Simulation summary

We ran r²SCAN+rVV10 on Mg2CdZn2Se5 (Imm2) and found that its Zn-site Vzz is 0.82 ×10²¹ V/m², its EFG asymmetry parameter η at the Zn site is 0.55, its magnitude of the Zn quadrupole coupling constant is 2.43 MHz and its highest ν_NQR(Zn) is 0.692 MHz.
We ran DFT (r2SCAN) on Sc4MnGa3 (R-3m) and found that its Mn-site Vzz is -2.47 ×10²¹ V/m², its EFG asymmetry parameter η at the Mn site is 0.00, its magnitude of the Mn quadrupole coupling constant is 19.7 MHz and its highest ν_NQR(Mn) is 5.92 MHz.